{"formula": "Ga4NAs3", "sg": "I-42m, #121", "xc": "GFN1-xTB (tight binding)", "unit cell volume (16 atoms) [Å³]": 329.7}
{"formula": "Nb2CaKO6", "sg": "Cmmm, #65", "xc": "r2SCAN", "unit cell volume (Z = 2) [Å³]": 253.4}
{"formula": "sulfur(IV) oxide (SO2)", "sg": "Fm-3m, #225", "xc": "rev-vdW-DF2", "unit cell volume (Z = 4) [Å³]": 117.7}
{"formula": "ZnCu2SiO4", "sg": "C2/m, #12", "xc": "r2SCAN", "unit cell volume [Å³]": 165.4, "number of formula units Z": 2}
{"formula": "CaMgS2", "sg": "R-3m, #166", "xc": "vdW-DF-cx", "unit cell volume (hexagonal axes, Z = 3) [Å³]": 242.6}
{"formula": "Sn2Ca3S7", "sg": "Ima2, #46", "xc": "r2SCAN+rVV10", "unit cell volume [Å³]": 2529, "number of atoms in the cell": 96, "volume per atom [Å³]": 26.34}
{"formula": "AlTi4C3", "sg": "P6_3/mmc, #194", "xc": "PET-OMAD-S (machine-learned potential)", "unit cell volume [Å³]": 188.9, "number of atoms in the cell": 16}
{"formula": "TaN", "sg": "P63/mmc", "xc": "LDA", "unit cell volume [Å³]": 41.59, "number of formula units Z": 2}
{"formula": "Ga4InMg", "sg": "F-43m, #216", "xc": "r2SCAN", "unit cell volume (Z = 4) [Å³]": 473.3, "volume per atom [Å³]": 19.72}
{"formula": "Nb2TiN3", "sg": "Cmcm, #63", "xc": "PBEsol", "unit cell volume [Å³]": 241.8, "number of formula units Z": 4}
{"formula": "OsCe6Br10", "sg": "P-1, #2", "xc": "r2SCAN+U", "unit cell volume [Å³]": 613.5, "number of atoms in the cell": 17}
{"formula": "In3Zn2Li3Se4S4", "sg": "P2_1/m, #11", "xc": "r2SCAN+rVV10", "unit cell volume [Å³]": 747.8, "number of atoms in the cell": 32}